DFT results

harmonic phonons in HSE06 (as a correction to r2SCAN's) gives Y8GeSi7O28 (Cm, #8) a ratio of the lowest phonon gap's upper edge to its lower (1 if there is no gap) by HSE06 of 1.05, a zero-point energy by HSE06 of 82.5 meV per atom, a vibrational entropy at 298 K by HSE06 of 744 J/(mol K) and a harmonic heat capacity at 298 K by HSE06 of 757 J/(mol K).

harmonic phonons in HSE06 (as a correction to r2SCAN's) predicts that LiAgAl2Te4 (Pc, #7) has a ratio of the lowest phonon gap's upper edge to its lower (1 if there is no gap) by HSE06 of 1.88, a zero-point energy by HSE06 of 31.1 meV per atom, a vibrational entropy at 298 K by HSE06 of 305.6 J/(mol K) and a harmonic heat capacity at 298 K by HSE06 of 184.8 J/(mol K).

harmonic phonons in HSE06 (as a correction to r2SCAN's) gives K2CuAuS4 (Amm2) (element: Cu) a ratio of the lowest phonon gap's upper edge to its lower (1 if there is no gap) by HSE06 of 1.07, a zero-point energy by HSE06 of 33.4 meV per atom, a vibrational entropy at 298 K by HSE06 of 292.0 J/(mol K), a harmonic heat capacity at 298 K by HSE06 of 183.2 J/(mol K), a mean frequency of Cu's vibrations by HSE06 of 210 cm⁻¹ and a mean force constant of Cu by HSE06 of 235 N/m.

harmonic phonons in HSE06 (as a correction to r2SCAN's) predicts that delafossite CuGaO2 (R-3m) (element: Cu) has a ratio of the lowest phonon gap's upper edge to its lower (1 if there is no gap) by HSE06 of 1.12, a zero-point energy by HSE06 of 65.0 meV per atom, a vibrational entropy at 298 K by HSE06 of 81.2 J/(mol K), a harmonic heat capacity at 298 K by HSE06 of 76.8 J/(mol K), a mean frequency of Cu's vibrations by HSE06 of 169 cm⁻¹ and a mean force constant of Cu by HSE06 of 170 N/m. In experiments on it, the standard entropy is 83.3 J/(mol K) (298 K).

harmonic phonons in HSE06 (as a correction to r2SCAN's) predicts that hexagonal lithium peroxide (Li2O2) (element: Li) has a ratio of the lowest phonon gap's upper edge to its lower (1 if there is no gap) by HSE06 of 1.27, a zero-point energy by HSE06 of 74.7 meV per atom, a vibrational entropy at 298 K by HSE06 of 60.8 J/(mol K), a harmonic heat capacity at 298 K by HSE06 of 73.2 J/(mol K), a mean frequency of Li's vibrations by HSE06 of 402 cm⁻¹ and a mean force constant of Li by HSE06 of 74 N/m. In the lab, it shows a standard entropy of 56.48 J/(mol K) (298 K) and a heat capacity of 16.9 cal/(mol K) (hexagonal, 298 K).

harmonic phonons in HSE06 (as a correction to r2SCAN's) gives CaMgW2O8 (C2/m, #12) a ratio of the lowest phonon gap's upper edge to its lower (1 if there is no gap) by HSE06 of 1.71, a zero-point energy by HSE06 of 71.9 meV per atom, a vibrational entropy at 298 K by HSE06 of 257 J/(mol K) and a harmonic heat capacity at 298 K by HSE06 of 222 J/(mol K).

harmonic phonons in HSE06 (as a correction to r2SCAN's) predicts that beta-HfB2O5 has a ratio of the lowest phonon gap's upper edge to its lower (1 if there is no gap) by HSE06 of 1.01, a zero-point energy by HSE06 of 113.3 meV per atom, a vibrational entropy at 298 K by HSE06 of 85.6 J/(mol K) and a harmonic heat capacity at 298 K by HSE06 of 108.0 J/(mol K).

harmonic phonons in HSE06 (as a correction to r2SCAN's) predicts that AgHgBeInTe4 (I-4) has a ratio of the lowest phonon gap's upper edge to its lower (1 if there is no gap) by HSE06 of 2.28, a zero-point energy by HSE06 of 25.5 meV per atom, a vibrational entropy at 298 K by HSE06 of 345.6 J/(mol K) and a harmonic heat capacity at 298 K by HSE06 of 188.8 J/(mol K).